Computed values

Compound; Symmetry; System; Method; Remark; Result
AgGaSeS; P-4m2, no. 115; 2 + 2 superlattice; HSE; -; "elastic constant C44 26.33 GPa; ν_VRH 0.339; longitudinal acoustic velocity (polycrystalline average) 4.166 km s⁻¹; polycrystalline transverse sound velocity 2.056 km s⁻¹; Debye temperature derived from elastic moduli 240.5 K"
Ga2AlN2As; P3m1, no. 156; on the lattice of Ga2AlN2P; r²SCAN; -; average DOS within approximately ±0.2 eV of the Fermi level 0.128 states/eV per atom
half-Heusler HfIrBi; F-43m, no. 216; holes; r²SCAN with spin–orbit coupling; The undoped crystal's own electrons and holes change the coefficient by 10 μV/K or more up to 10¹⁹ per cm³ at 300 K, up to 10²⁰ at 600 K and up to 10²⁰ at 900 K, and the second set's often at heavier doping and lower temperature too. Those values, of which some even have their sign reversed, hang on the gap, and on giving electrons and holes the same relaxation time. HSE06 gives these bands no gap; "thermoelectric power at room temperature and a carrier density of 1e+18 cm⁻³ -16 μV/K; thermoelectric power at room temperature and a carrier density of 1e+19 cm⁻³ 110 μV/K; thermoelectric power at room temperature and a carrier density of 1e+20 cm⁻³ 107 μV/K; thermoelectric power at room temperature and a carrier density of 1e+21 cm⁻³ 44 μV/K"
Sc5TiAs6; C2/m, no. 12; -; GGA-PBEsol; -; bulk modulus 98 GPa
ZnAlPSe; R3m, no. 160; -; r²SCAN; -; "root mean square atomic displacement (Zn, ∥ c, 298 K) 0.098 Å; u_rms of Zn perpendicular to c at 298 K 0.110 Å; root mean square atomic displacement (Al, ∥ c, 298 K) 0.091 Å; u_rms of Al perpendicular to c at 298 K 0.087 Å; root mean square atomic displacement (P, ∥ c, 298 K) 0.089 Å; u_rms of P perpendicular to c at 298 K 0.082 Å"
LaHf2N3; P-3m1, no. 164; -; r²SCAN; -; "La 5d orbital occupancy per atom 1.9; centroid of the occupied La 5d PDOS (EF = 0) -2.64 eV; La 4f orbital occupancy per atom 0.2; centroid of the occupied La 4f PDOS (EF = 0) -2.33 eV; Hf 5d orbital occupancy per atom 2.1; centroid of the occupied Hf 5d PDOS (EF = 0) -4.80 eV"
gallium fluoride; Cmcm, no. 63; at 300 K; r²SCAN; -; "cubic anharmonicity of the forces at classical thermal amplitudes as a percentage of the harmonic term 18; percent 4-phonon contribution to τ⁻¹ of heat-carrying phonons 9; 100 × κC/(κP + κC) 10"
ZnV2O4; I4_1/a, no. 88; -; r²SCAN+U; without LO-TO splitting; highest optical phonon frequency at Γ 679 cm⁻¹
HgIn14Ge6S28 (011); P-1, no. 2; -; r²SCAN; may be polar; surface energy 0.21 J m-2
pentabismuth heptaoxide nitrate; P2_1/c, no. 14; magnesium at the bismuth position (Mg_Bi), site 4e at 0.3 0.56 0.41, in equilibrium with the phases into which the crystal would decompose; r²SCAN with HSE06 band edges; further charges may be stable; "charge-state 0 formation energy (EF at the VB maximum) 1.80 eV; charge-state -1 formation energy (EF at the VB maximum) 2.70 eV"
AlAsTe; P213; -; r²SCAN shifted to the HSE06 gap; -; "absorption coefficient at 589 nm from direct transitions 4.4 per μm; ideal solar conversion efficiency of a 0.5 micron thick PV cell without phonon-assisted absorption 8.8 %"
Nb4CrSi3; -; (101)-oriented slab, about 9 Å thick, with Ta for the outermost Nb; GGA-PBEsol; -; "average nearest-neighbor distance ⟨dNN⟩ 2.486 Å; distance between the outermost atomic planes 7.302 Å; distance from a substituted site to the nearest host atom in the film 2.557 Å"
ZnIn2SnP4 (102); I-42m, no. 121; -; r²SCAN; -; surface ionisation energy 5.37 eV
Y3MgAl8; R3m; -; r²SCAN; -; electronic DOS at the Fermi energy 0.61 per eV per atom
AgPdCl4; P-1, no. 2; -; r²SCAN+rVV10; -; "energy above the ground-state hull 50 meV per atom; cohesive energy Ec 2.77 eV/atom; density 4.26 g/cm3"
BaGa2As2; P2_1/c, no. 14; -; r²SCAN+rVV10 and r²SCAN; -; "hole Fröhlich coupling constant 0.702; hole polaron binding energy 14 meV; h⁺ polaron eff. mass 0.56 m0; average LO phonon energy 20 meV"
B-type scandium oxide; C2/m, no. 12; aluminum at the scandium position (Al_Sc), site 4i at 0.47 0 0.18; r²SCAN with HSE06 band edges; -; "(+/0) defect level above the top of the valence band 0.67 eV; (+/0) defect level below the bottom of the conduction band 4.56 eV"
CaF2; Fm-3m; La on Ca's site next to O on F's site; HSE; "the host may rearrange around La_Ca–O_F(-2); the host may rearrange around La_Ca(-1)"; association energy for (La_Ca-O_F)^2- from La_Ca^- + O_F^- (> 0 is attractive) 0.07 eV
amorphous HfO2 with a crystalline HfTa metal gate, interfacial oxygen 2 nm⁻²; -; -; r²SCAN; "a learned potential made the glass; this method failed its lab check"; effective work function of the metal on the dielectric 3.666 eV
Co2SnAs; P2_1/c, no. 14; -; r²SCAN with spin–orbit coupling; -; "magnetic anisotropy energy density 0.099 MJ/m³; magneto-crystalline anisotropy energy E_MCA 0.036 meV per magnetic atom"
AlB2P3; P3m1; +0.75% uniaxial strain along [0001]; PET-OMat-S (machine-learned potential); -; mean atomic volume 14.5 A^3/atom
GaAl3N2P2; Pm; +4.5% uniaxial strain along [001]; r²SCAN; -; mean atomic volume 15.2 A^3/atom
RbK4Br5; I4/mmm, no. 139; -; r²SCAN+rVV10; -; calculated minimum vertical gap between the valence and conduction bands 4.99 eV
ZnHfN2; I-42d, no. 122; -; r²SCAN; -; ΔE(VB1–VB2) 0.16 eV